Calculated properties

Li₂CaMnCl₆ (R3) by r2SCAN+U → unit cell volume (hexagonal axes, 30 atoms) 657.6 Å³, volume per atom 21.92 Å³
BaSnTi2O6 (Pmm2) by DFT (PBEsol) → unit cell volume (Z = 1) 129.9 Å³
Ti₃V₂Co₃ (Immm) by MACE-MPA-0 (machine-learned potential) → unit cell volume (16 atoms) 213.1 Å³, volume per atom 13.32 Å³
zinc-blende SiSn by DFT (PBEsol) → unit cell volume 215.8 Å³, number of formula units Z 4
PAsO₄ (Pnma) by r2SCAN+D3(BJ) → unit cell volume 297.5 Å³, number of atoms in the cell 24
MoRuN₂ (P3̄m1) by MACE-MPA-0 (machine-learned potential) (remark: doubtful: the cells may differ in a second way, such as a distortion that only some of them made, so their differences needn't come from the stated change) → unit cell volume (16 atoms) 155.5 Å³, volume per atom 9.719 Å³
MgZr2Fe (P4/mmm) by r2SCAN meta-GGA → unit cell volume (Z = 1) 78.84 Å³
La₂OsIrSi₄ (Amm2) by r2SCAN meta-GGA → unit cell volume 305.7 Å³, number of atoms in the cell 16
ordered LiNbSe₁.₅S₀.₅ (P3m1) by r2SCAN meta-GGA → unit cell volume 141.0 Å³, number of atoms in the cell 8
HgScAu (P6̄2m) by SG4 → unit cell volume (9 atoms) 176.1 Å³, volume per atom 19.57 Å³
Pb₃O₄ (P4₂/mbc) by DFT (PBEsol) → unit cell volume 520.5 Å³, number of formula units Z 4, volume per atom 18.59 Å³
Li₃NbO₄ (I4/mmm) by r2SCAN meta-GGA → unit cell volume 142.5 Å³, number of atoms in the cell 16